First-principles data

Within r2SCAN with HSE06 band edges, the P vacancy in arsenopyrite-type rhodium diphosphide (Wyckoff 4e, fractional coordinates (0.34, 0.62, 0.13), defect formation energy minimized over allowed chemical potentials) (remark: further charges may be stable) is found to have an E_f(q = +1, EF = E_VBM) of 2.09 eV, an E_f(q = 0, EF = E_VBM) of 2.53 eV, an E_f(q = -1, EF = E_VBM) of 3.13 eV, an E_f(q = -2, EF = E_VBM) of 4.22 eV and an E_f(q = -3, EF = E_VBM) of 5.31 eV. A substitutional Ni impurity at the Zr site in Ruddlesden-Popper Ba2ZrO4 (under the most favorable growth conditions for the defect) was studied in r2SCAN with HSE06 band edges (remark: further charges may be stable), where its E_f(q = -1, EF = E_VBM) equals 2.60 eV, its E_f(q = -2, EF = E_VBM) equals 4.76 eV and its E_f(q = -3, EF = E_VBM) equals 9.91 eV. Sn vacancy in SnS2 (space group Fd-3m) (in the growth that favours it most) was studied in r2SCAN with HSE06 band edges, where its E_f(q = -2, EF = E_VBM) equals 6.34 eV and its E_f(q = -4, EF = E_VBM) equals 10.47 eV. Within r2SCAN+rVV10 with HSE06 band edges, interstitial W in tungsten dichloride dioxide (WO2Cl2) (space group Pmc21) (chemical potentials set by the host's decomposition products) is found to have an E_f(q = +6, EF = E_VBM) of -6.78 eV, an E_f(q = +4, EF = E_VBM) of -5.91 eV, an E_f(q = +3, EF = E_VBM) of -4.51 eV and an E_f(q = +2, EF = E_VBM) of -1.95 eV. A H interstitial defect in Al2GeSe (space group I-42d) (under the most favorable growth conditions for the defect) was studied in r2SCAN with HSE06 band edges (remark: further charges may be stable), where its E_f(q = +1, EF = E_VBM) equals 0.54 eV and its E_f(q = -1, EF = E_VBM) equals 2.52 eV. Pr on In's site in Mg2In2Se5 (space group P-3m1) (in the growth that favours it most) was studied in r2SCAN+rVV10 with HSE06 band edges, where its E_f(q = +2, EF = E_VBM) equals 1.68 eV, its E_f(q = +1, EF = E_VBM) equals 1.65 eV, its E_f(q = 0, EF = E_VBM) equals 1.74 eV and its E_f(q = -1, EF = E_VBM) equals 3.94 eV. Within r2SCAN with HSE06 band edges, a substitutional F impurity at the O site in NaW2O5(AsO4) (space group P212121) (Wyckoff 4a (0.05, 0.75, 0.9), at the chemical potential limit that most favors the defect) (remark: further charges may be stable) is found to have an E_f(q = +1, EF = E_VBM) of -2.17 eV. Within r2SCAN with HSE06 band edges, the N vacancy in Ca3Ga2N4 (space group C2/c) (Wyckoff position 8f (0.12, 0.33, 0.02), at the chemical potential limit most favorable to the defect) (remark: further charges may be stable) is found to have an E_f(q = -3, EF = E_VBM) of 11.04 eV. Within r2SCAN with HSE06 band edges, the Sn vacancy in kiddcreekite (Cu6SnWS8) (under the most favorable growth conditions for the defect) is found to have an E_f(q = +2, EF = E_VBM) of 1.40 eV, an E_f(q = +1, EF = E_VBM) of 1.97 eV and an E_f(q = -2, EF = E_VBM) of 5.36 eV. Interstitial P in CuAu-ordered In0.5Ga0.5P (space group P-4m2) (under the most favorable growth conditions for the defect) was studied in r2SCAN with HSE06 band edges, where its E_f(q = +3, EF = E_VBM) equals 2.15 eV, its E_f(q = +2, EF = E_VBM) equals 2.45 eV, its E_f(q = +1, EF = E_VBM) equals 1.82 eV, its E_f(q = 0, EF = E_VBM) equals 2.69 eV and its E_f(q = -1, EF = E_VBM) equals 3.86 eV. A substitutional Li impurity at the Cd site in ordered Mg0.2Cd0.8Te (space group I-4m2) (Wyckoff 4e, fractional coordinates (0, 0, 0.2), defect formation energy minimized over allowed chemical potentials) was studied in r2SCAN+rVV10 with HSE06 band edges, where its E_f(q = +1, EF = E_VBM) equals 1.32 eV, its E_f(q = 0, EF = E_VBM) equals 1.07 eV and its E_f(q = -1, EF = E_VBM) equals 1.15 eV. Within r2SCAN+rVV10 with HSE06 band edges, a substitutional Sb impurity at the Sn site in Al4SnSe7 (space group Pc) (under the most favorable growth conditions for the defect) (remark: further charges may be stable) is found to have an E_f(q = +1, EF = E_VBM) of -0.81 eV, an E_f(q = 0, EF = E_VBM) of 1.21 eV, an E_f(q = -1, EF = E_VBM) of 3.01 eV, an E_f(q = -2, EF = E_VBM) of 5.78 eV and an E_f(q = -3, EF = E_VBM) of 8.45 eV. Within r2SCAN with HSE06 band edges, N on Sb's site in TbPtSb (space group F-43m) (in the growth that favours it most) is found to have an E_f(q = +1, EF = E_VBM) of 5.24 eV, an E_f(q = 0, EF = E_VBM) of 4.29 eV, an E_f(q = -1, EF = E_VBM) of 4.53 eV, an E_f(q = -3, EF = E_VBM) of 6.36 eV and an E_f(q = -4, EF = E_VBM) of 7.58 eV. K vacancy in K3PaSn2S6 (space group C2/m) (site 4g at 0 0.32 0, in the growth that favours it most) was studied in r2SCAN+rVV10 with HSE06 band edges, where its E_f(q = +1, EF = E_VBM) equals 1.21 eV, its E_f(q = 0, EF = E_VBM) equals 0.88 eV and its E_f(q = -1, EF = E_VBM) equals 0.91 eV. A substitutional Cu impurity at the Zn site in wurtzite zinc telluride (space group P63mc) (under the most favorable growth conditions for the defect) was studied in r2SCAN+rVV10 with HSE06 band edges, where its E_f(q = 0, EF = E_VBM) equals 0.72 eV and its E_f(q = -1, EF = E_VBM) equals 0.88 eV. Within r2SCAN with HSE06 band edges, interstitial Ge in Sr3GeO5 (space group P4/ncc) (under the most favorable growth conditions for the defect) (remark: further charges may be stable) is found to have an E_f(q = -2, EF = E_VBM) of 12.51 eV. Within r2SCAN with HSE06 band edges, a substitutional vanadium impurity at the Be site in ordered BeTe0.5S0.5 (space group I-42d) (under the most favorable growth conditions for the defect) (remark: further charges may be stable) is found to have an E_f(q = +2, EF = E_VBM) of 0.60 eV, an E_f(q = +1, EF = E_VBM) of 0.17 eV, an E_f(q = 0, EF = E_VBM) of 1.30 eV, an E_f(q = -1, EF = E_VBM) of 4.23 eV and an E_f(q = -2, EF = E_VBM) of 7.86 eV. Within r2SCAN with HSE06 band edges, a substitutional Fe impurity at the Zn site in Ca2ZnO3 (space group Cmc21) (under the most favorable growth conditions for the defect) (remark: further charges may be stable) is found to have an E_f(q = +2, EF = E_VBM) of -3.22 eV, an E_f(q = +1, EF = E_VBM) of -2.62 eV and an E_f(q = 0, EF = E_VBM) of 0.47 eV. Interstitial Al in CuAlBr4 (space group P-42c) (in equilibrium with the phases into which the crystal would decompose) was studied in r2SCAN+rVV10 with HSE06 band edges (remark: further charges may be stable), where its E_f(q = +3, EF = E_VBM) equals 1.87 eV, its E_f(q = +2, EF = E_VBM) equals 2.65 eV, its E_f(q = +1, EF = E_VBM) equals 3.27 eV, its E_f(q = 0, EF = E_VBM) equals 5.75 eV and its E_f(q = -1, EF = E_VBM) equals 9.05 eV. Within r2SCAN with HSE06 band edges, Al on Mg's site in MgSeO3 (space group Pnma) (in the growth that favours it most) (remark: further charges may be stable) is found to have an E_f(q = +1, EF = E_VBM) of -0.68 eV. Within r2SCAN with HSE06 band edges, a substitutional Al impurity at the Ti site in Ba4TiN4 (space group P-1) (chemical potentials set by the host's decomposition products) is found to have an E_f(q = +2, EF = E_VBM) of 0.44 eV and an E_f(q = -1, EF = E_VBM) of 1.78 eV. A substitutional Mg impurity at the Ga site in Ag2GaBSe4 (space group I-4) (under the most favorable growth conditions for the defect) was studied in r2SCAN with HSE06 band edges, where its E_f(q = 0, EF = E_VBM) equals 0.95 eV and its E_f(q = -1, EF = E_VBM) equals 1.01 eV. Interstitial Ru in NaYRuH6 (space group F-43m) (under the most favorable growth conditions for the defect) was studied in r2SCAN with HSE06 band edges (remark: further charges may be stable), where its E_f(q = +2, EF = E_VBM) equals -3.49 eV, its E_f(q = +1, EF = E_VBM) equals -0.98 eV, its E_f(q = 0, EF = E_VBM) equals 1.88 eV, its E_f(q = -1, EF = E_VBM) equals 5.68 eV, its E_f(q = -2, EF = E_VBM) equals 9.84 eV and its E_f(q = -3, EF = E_VBM) equals 14.39 eV. A substitutional Ta impurity at the Zr site in rubidium zirconium phosphate (RbZr2(PO4)3) (space group R-3c) (under the most favorable growth conditions for the defect) was studied in r2SCAN with HSE06 band edges, where its E_f(q = +1, EF = E_VBM) equals -3.59 eV and its E_f(q = -1, EF = E_VBM) equals 6.95 eV. A H interstitial defect in SrTiN2 (space group P4/nmm) (under the most favorable growth conditions for the defect) was studied in r2SCAN with HSE06 band edges, where its E_f(q = +1, EF = E_VBM) equals -0.60 eV, its E_f(q = 0, EF = E_VBM) equals 1.35 eV and its E_f(q = -1, EF = E_VBM) equals 3.56 eV. Within r2SCAN with HSE06 band edges, a substitutional Sb impurity at the Bi site in half-Heusler ScNiBi (space group F-43m) (under the most favorable growth conditions for the defect) is found to have an E_f(q = 0, EF = E_VBM) of -0.03 eV. Within r2SCAN with HSE06 band edges, the K vacancy in KScO2 (space group R-3m) (under the most favorable growth conditions for the defect) (remark: further charges may be stable) is found to have an E_f(q = 0, EF = E_VBM) of 1.19 eV and an E_f(q = -1, EF = E_VBM) of 1.99 eV. Within r2SCAN+rVV10 with HSE06 band edges, a substitutional N impurity at the Se site in Ag3SbSe2S2 (space group C2) (under the most favorable growth conditions for the defect) is found to have an E_f(q = +1, EF = E_VBM) of 4.39 eV, an E_f(q = 0, EF = E_VBM) of 3.75 eV and an E_f(q = -1, EF = E_VBM) of 4.32 eV. N on S's site in Sc2SeS2 (space group Immm) (in the growth that favours it most) was studied in r2SCAN with HSE06 band edges, where its E_f(q = +2, EF = E_VBM) equals 1.94 eV, its E_f(q = 0, EF = E_VBM) equals 2.09 eV and its E_f(q = -1, EF = E_VBM) equals 2.24 eV. Within r2SCAN with HSE06 band edges, the O vacancy in RbBiCr4O14 (space group P21/c) (4e site (0.13, 0.22, 0.87), in equilibrium with the decomposition products of the host) (remark: further charges may be stable) is found to have an E_f(q = +2, EF = E_VBM) of -2.48 eV and an E_f(q = +1, EF = E_VBM) of -0.76 eV. Within r2SCAN+rVV10 with HSE06 band edges, a substitutional Cl impurity at the O site in Te2SO7 (space group Pmn21) (Wyckoff 2a (0, 0.71, 0.67), at the chemical potential limit that most favors the defect) (remark: The perfect crystal gains by a distortion that a defect or a carrier set off in another calculation, so it is probably unstable at 0 K, and these numbers are for the undistorted form) is found to have an E_f(q = +1, EF = E_VBM) of -0.90 eV, an E_f(q = 0, EF = E_VBM) of 2.55 eV and an E_f(q = -1, EF = E_VBM) of 4.65 eV. Li on Mg's site in Sr3MgPtO6 (space group R-3c) (in the growth that favours it most) was studied in r2SCAN with HSE06 band edges (remark: further charges may be stable), where its E_f(q = -1, EF = E_VBM) equals 1.25 eV.